{"compound": "In2Te3", "space_group": "Imm2", "system": "600 K", "method": "r2SCAN+rVV10", "median free path (heat carriers) [nm]": 6.7, "median speed (heat carriers) [km/s]": 1.2, "median lifetime (heat carriers) [ps]": 6.2}
{"compound": "Ca2O7Ta2", "space_group": "C2/m", "system": "300 K", "method": "r²SCAN", "median free path (heat carriers) [nm]": 44, "median speed (heat carriers) [km/s]": 2.7, "median lifetime (heat carriers) [ps]": 15}
{"compound": "W6PCl17", "space_group": "C2", "system": "at 300 K", "method": "r2SCAN+U+rVV10", "median free path (heat carriers) [nm]": 28, "median speed (heat carriers) [km/s]": 1.3, "median lifetime (heat carriers) [ps]": 19}
{"compound": "FeIr2O12Sr6", "space_group": "C2/m", "system": "300 K", "method": "r2SCAN+U", "median free path (heat carriers) [nm]": 28, "median speed (heat carriers) [km/s]": 3.0, "median lifetime (heat carriers) [ps]": 7.1}
{"compound": "CuDy2O14S2Te2", "space_group": "P-1", "system": "600 K", "method": "r²SCAN", "median free path (heat carriers) [nm]": 8.8, "median speed (heat carriers) [km/s]": 2.4, "median lifetime (heat carriers) [ps]": 3.4}
{"compound": "perovskite GaGdO3", "system": "600 K", "method": "r²SCAN", "median free path (heat carriers) [nm]": 23, "median speed (heat carriers) [km/s]": 2.9, "median lifetime (heat carriers) [ps]": 6.4}
{"compound": "AlNbV2", "space_group": "Fm-3m", "system": "600 K", "method": "r²SCAN", "median free path (heat carriers) [nm]": 29, "median speed (heat carriers) [km/s]": 3.0, "median lifetime (heat carriers) [ps]": 9.6}
{"compound": "CrLiS2", "space_group": "P-3m1", "system": "300 K", "method": "r²SCAN", "median free path (heat carriers) [nm]": 21, "median speed (heat carriers) [km/s]": 3.5, "median lifetime (heat carriers) [ps]": 6.5}